Simulation summary

When WSnSe4 (P-6m2, #187) is calculated with rev-vdW-DF2, the cell volume (6 atoms) is 138.4 Å³. We ran PBEsol on hcp Ta (P63/mmc, #194) and found that its unit cell volume is 36.24 Å³ and its number of atoms in the cell is 2. We ran PET-OMAD-S (machine-learned potential) on Ge4P5N3 (R3) and found that its unit cell volume (hexagonal axes) is 504.0 Å³ and its number of formula units Z is 3. We ran LDA on Pt3NiTe4 (R3m, #160) and found that its cell volume V (hexagonal axes) is 514.8 Å³, its number of formula units Z is 3 and its volume per atom is 21.45 Å³.